Calculated properties

## SrNi2Cu3 in P6/mmm, on the lattice of SrNi2Zn3
MS0 results
total magnetic moment per atom: 0.1 μ_B/atom

## AgGeTaO₅ in C2/c, neutral H interstitial defect, 32-atom cell
HSE06 results
computed largest spacing between adjacent energy levels near the Fermi level: 3.812 eV
computed electronic gap between occupied and empty levels: 0.000 eV

## largely disordered La in contact with a-HfSiO₄, with 2 interfacial O atoms per nm²
r²SCAN with HSE06 band edges results
remark: a learned potential made the glass; doubtful
p-type Schottky barrier height: 5.204 eV

## Y₃MgIr₂PtZn₂ in Amm2
r²SCAN results
minimum Mg–Pt interatomic distance: 2.65 Å
minimum Pt–Zn interatomic distance: 2.66 Å
minimum Ir–Zn interatomic distance: 2.72 Å
minimum Y–Pt interatomic distance: 2.83 Å
minimum Y–Ir interatomic distance: 2.90 Å

## CdBeTe₂ in Cm
HSE06 results
computed min. direct gap: 2.48 eV
bandgap calculated with spin–orbit coupling (SOC): 2.26 eV
computed spin-orbit-corrected direct band-gap energy: 2.26 eV

## La2FePtSi4 in Amm2
r²SCAN results
plasma frequency: 2.17 eV
RMS Fermi velocity: 2.32 ×10⁵ m/s
figure of merit ρ0λ: 26.6 ×10⁻¹⁶ Ω m²
smallest principal plasma frequency: 1.89 eV
ħω_p (max): 2.47 eV
resistivity scaling figure of merit ρλ for the best axis: 22.6 ×10⁻¹⁶ Ω m²

## CaCuN in P4₂/mmc
r²SCAN results
average electron effective mass: 0.29 m₀

## InCrVCl₆ in P312
r²SCAN+U+rVV10 results
average In Bader charge: 0.87 e
average Cr Bader charge: 1.64 e
average V Bader charge: 1.47 e
average Cl Bader charge: -0.66 e